DFT results

| Formula | Symmetry | Case | Functional | Remark | Result |
|---|---|---|---|---|---|
| amorphous Hf68Zr17Al10Si5 oxynitride with 20% N | - | - | r2SCAN+rVV10 | a learned potential made the glass; this method failed its lab check; its conductivities tend to be low | Allen-Feldman thermal conductivity at 300 K 0.814 W/(m K); thermal diffusivity at 300 K 0.331 mm²/s |
| In7Te | Fm-3m | -1.6% uniaxial strain along [111] | r2SCAN+SOC | - | calculated band gap 0.00 eV |
| AsS2 | #12 | - | HSE06+D3(BJ) | - | calculated smallest direct gap 2.180 eV |
| Ti2IrRh9 | #123 | neutral missing Ir atom, vs. pure elements, 48 atoms/cell | DFT-HSE06 | doubtful: it includes the strain energy of another functional's geometry | formation energy 1.53 eV |